Computed values

r2SCAN meta-GGA gives trigonal Hg2SeTe [P3m1] a volume of the unit cell of 130.2 Å³ and a number of formula units Z of 1.

r2SCAN meta-GGA gives rhombohedral Zr16N17 [R-3m] a unit-cell volume (hexagonal axes, 99 atoms) of 1203 Å³ and a volume per atom of 12.15 Å³.

r2SCAN meta-GGA gives BaYCuSe3 [Cmcm] a cell volume (24 atoms) of 622.3 Å³.

PET-OMAD-S (machine-learned potential) gives tetragonal Cs2Tl2BrCl5 [I4mm] a cell volume of 690.0 Å³, a number of formula units Z of 2 and a volume per atom of 34.50 Å³.

GGA-PBEsol gives Hf3Zr3C4 [P3m1] a unit cell volume of 151.4 Å³, a number of formula units Z of 1 and a volume per atom of 15.14 Å³.

r2SCAN meta-GGA gives orthorhombic Cr2PN3 [Cmc2_1] a volume of the unit cell of 250.3 Å³ and a number of formula units Z of 4.

r2SCAN meta-GGA gives V3Mn2Ru [P4/mmm] a unit cell volume (6 atoms) of 80.22 Å³.

r2SCAN meta-GGA gives spinel CdY2Se4 [Fd-3m] a volume of the unit cell of 1616 Å³ and a number of formula units Z of 8.

PET-OMat-S (machine-learned potential) predicts that half-Heusler ZrCoBi has a volume of the conventional unit cell of 241.8 Å³ and a number of formula units Z of 4.

GGA-PBEsol gives hexagonal close-packed strontium a unit cell volume of 104.8 Å³ and a number of atoms in the cell of 2.

GGA-PBEsol predicts that tetragonal YGa6 [P4/nbm] has a volume of the unit cell of 258.1 Å³ and a number of formula units Z of 2.

MACE-MPA-0 (machine-learned potential) gives monoclinic SnTi2O6 [C2] a volume of the conventional unit cell (Z = 2) of 358.8 Å³.

PET-OMat (a learned potential that was trained on PBE), at its own relaxed structure and not DFT's gives C14 TaMn2 a volume of the unit cell of 157.0 Å³ and a number of atoms in the cell of 12.

GGA-PBEsol predicts that rhombohedral SrLaAsSe [R3m] has a conventional cell volume (hexagonal axes) of 353.2 Å³ and a number of atoms in the cell of 12.

PET-OMat-S (machine-learned potential) predicts that tetragonal Ti4NiPd [P4/mmm] has a conventional cell volume (Z = 1) of 92.48 Å³ and a volume per atom of 15.41 Å³.

PET-OMAD-S+D3(BJ) (machine-learned potential) gives orthorhombic carbon dioxide [Pbcn] a unit cell volume of 180.2 Å³, a number of formula units Z of 4 and a volume per atom of 15.02 Å³.

DFT-LDA gives trigonal PtCu3Ag2 [P-3m1] a unit cell volume (Z = 1) of 80.70 Å³.

r²SCAN+rVV10 gives tetragonal SrSbSe2F [P4/nmm] a cell volume V of 239.3 Å³ and a number of formula units Z of 2.

GGA-PBEsol gives Pt3Fe4 [I4/mmm] a volume of the unit cell of 183.4 Å³ and a number of atoms in the cell of 14.

HSE06 hybrid DFT gives LuYF6 [P-6] a cell volume V (Z = 1) of 105.4 Å³ and a volume per atom of 13.18 Å³.

r2SCAN meta-GGA predicts that monoclinic Fe3Sn4 [C2/m] has a volume of the conventional unit cell (Z = 2) of 266.7 Å³.

GGA-PBEsol gives KYRuH6 [F-43m] a volume of the conventional unit cell (36 atoms) of 376.4 Å³.

r2SCAN meta-GGA predicts that orthorhombic RbNb5O13 [Immm] has a unit-cell volume (152 atoms) of 2417 Å³.

DFT-LDA predicts that trigonal In3GaTe2Se2 [P3m1] has a unit-cell volume of 237.7 Å³ and a number of atoms in the cell of 8.